AlICl6 [P21] | r2SCAN+rVV10 | mean Al Bader volume 4.5 Å3 | mean I Bader volume 27.9 Å3 | mean Cl Bader volume 32.3 Å3